Computed values

Na2VP2O8 (P4bm) was studied in PBE+U (remark: other calculations of this phase find no net moment), where its total magnetic moment equals 1.00 μB/formula unit. Pd13Tl3 (Im-3m) was studied in r²SCAN, where its net moment per formula unit equals 0.00 μB. Within r2SCAN+rVV10, Zn3MnCr8Te16 (R3m) is found to have a total magnetic moment of 29.00 μB per formula unit. Within r2SCAN+rVV10, Li3MoO5 (R-3m) is found to have a net moment m per formula unit of 0.00 μB. Within r²SCAN, Mg3Rh4Cd (R-3m) is found to have a magnetic moment per formula unit of 0.00 μB. Within GGA-PBEsol, CoRhAs (Pnma) is found to have a M_tot of 0.00 μB per formula unit. Within r²SCAN, Fe4Co3PtNi2 (Amm2) (remark: another spin order may be lower) is found to have a net moment per formula unit of 18.34 μB. Within r²SCAN, Eu3VO6 (Cmc21) is found to have a total spin moment of 20.0 μB/formula unit. Within AM05, Ba2SrRuO6 (R-3) (remark: not the ground state) is found to have a magnetic moment per formula unit of 1.98 μB. Within r²SCAN, Fe2CoGe (P4/mmm) is found to have a magnetic moment of 7.31 μB per formula unit. Within BEEF-vdW, InCrFCl2 (P4/mmm) (remark: other calculations of this phase find no net moment) is found to have a magnetic moment of 4.0 μB per formula unit. Within r2SCAN+rVV10, VSnSSe3 (Cm) (remark: another spin order may be lower) is found to have a magnetic moment of 1.02 μB per formula unit. L12 FePt3 (Pm-3m) was studied in r2SCAN-L (remark: in its own antiferromagnetic order), where its M_tot equals 0.00 μB per formula unit. MgV2Rh2 (I4/mmm) was studied in GGA-PBEsol, where its magnetic moment equals 0.00 μB/formula unit. WC-type VC was studied in SCAN (remark: another spin order may be lower), where its total magnetic moment equals 0.82 μB/formula unit. Within GGA-PBEsol, YScSe2 (R-3m) is found to have a net moment of 0.00 μB/formula unit. Within r²SCAN, HfZr5N8 (Cm) is found to have a magnetic moment of 0.00 μB per formula unit. Ce2Pt4ZnPb3 (P-4m2) was studied in GGA-PBEsol (remark: another spin order may be lower), where its magnetic moment equals 1.36 μB per formula unit. Pb2CdWO6 (R3) was studied in r²SCAN, where its total spin moment per formula unit equals 0.00 μB. DyRhSi (Pnma) was studied in GGA-PBE (remark: 4f moments left out), where its total spin moment per formula unit equals 0.00 μB. Within r2SCAN+D3(BJ), HfV2MoO6 (R3) (remark: doubtful; other calculations of this phase find no net moment) is found to have a M_tot of 2.0 μB per formula unit. FeCo2PtNi4 (Pmmm) was studied in v2-sregTM (remark: another spin order may be lower), where its M_tot equals 9.48 μB per formula unit. PaFe2Si2 (I4/mmm) was studied in GGA-PBE, where its total spin moment equals 0.00 μB/formula unit. V2Cr2O3F9 (C2) was studied in PBE+U (remark: another spin order may be lower), where its magnetic moment equals 6.99 μB/formula unit. Ag4CdAl3 (P3m1) was studied in r²SCAN, where its total spin moment equals 0.00 μB per formula unit. Cd2SnGeP4 (I-4) was studied in r2SCANh, where its total magnetic moment equals 0.00 μB/formula unit. Within HSE06, La2CoNiO6 (R-3) is found to have a net moment per formula unit of 3.0 μB. Within GGA-PBEsol, NaFeI4 (I-4) (remark: not the ground state) is found to have a magnetic moment of 5.00 μB per formula unit. UNi2Si2 (P4/nmm) was studied in HSE06 (remark: other calculations of this phase find no net moment), where its total magnetic moment per formula unit equals 2.25 μB. Within GGA-PBEsol, ThHfGe2C12 (P3m1) is found to have a magnetic moment of 0.00 μB per formula unit. LaYAl2O6 (P21/m) was studied in r²SCAN, where its net moment per formula unit equals 0.00 μB. InGa3O6 (Cm) was studied in r²SCAN, where its net moment per formula unit equals 0.00 μB.